DFT results

r²SCAN+SOC run on MnCrO4 (Cmcm) finished: spin magnetization μ₀M = 0.77 T; vs measured: Mn0.5Cr0.5O2 (alloy, orthorhombically distorted rutile, CaCl2 type, Pnnm): saturation moment per atom = 0.107 μB
r²SCAN+SOC run on Ca3LaCo8P8 (No. 123) finished: spin magnetization μ₀M = 0.23 T
r²SCAN+SOC run on Mn6FePt (No. 123) finished: spin magnetization μ₀M = 1.02 T
r²SCAN+SOC run on Co5Ni7 (No. 65) finished: spin magnetization μ₀M = 1.30 T
r²SCAN+SOC run on Co5PdS8 (No. 216) finished: spin magnetization μ₀M = 0.06 T
r²SCAN+SOC run on Fe8Ge (I4/mmm) finished: spin magnetization μ₀M = 2.27 T
r²SCAN+SOC run on TiAu3Zn (No. 12) finished: spin magnetization μ₀M = 0.19 T
r²SCAN+SOC run on Mn2PtZn (No. 216) finished: spin magnetization μ₀M = 0.06 T